| Formula | System | Theory | Ambipolar charge-carrier mobility (μ_amb) [cm²/Vs] |
|---|---|---|---|
| cubic boron antimonide | carriers: both | PBEsol, with HSE06's band energies | 758 |